DFT results

compound & space group & system & functional & remark & magnetic moment per atom [μ_B/atom] \\
\hline
BiSbTe₂S & R3m & - & optB86b-vdW & - & 0.0 \\
Rb₂Ca₂(SO₄)₃ langbeinite & - & - & r2SCAN meta-GGA & - & 0.0 \\
YSi₂ (yttrium disilicide) & P6/mmm & - & r2SCAN meta-GGA & - & 0.0 \\
Tl₂Mn₂(SO₄)₃ langbeinite & - & - & r²SCAN+U & the magnetic order is undecided & 0.0 \\
LaMnAl₆ & P4/mmm & magnetic moments reversed on every other (110) plane & DFT (PBEsol) & - & 0.0 \\
CuCoAs₂O₇ & P1 & - & r²SCAN+U & - & 0.0 \\
CsRb₂UBr₆ & P2₁/c & - & r²SCAN+U & - & 0.3 \\
Y₈Ni₂S & C2/m & - & r2SCAN meta-GGA & - & 0.0 \\